Mn4AuAl5 (space group No. 123) by PBEsol (remark: another spin order may be lower) => magnetic moment 8.62 μB/formula unit
CsBaPtAu (space group No. 216) by r2SCANh => total spin moment 0.00 μB per formula unit
CsScO2 (space group No. 33) by r2SCAN+rVV10 => net magnetic moment 0.00 μB per formula unit
ScPtCu2 (space group Pmmn) by r2SCAN => net magnetic moment per f.u. 0.00 μB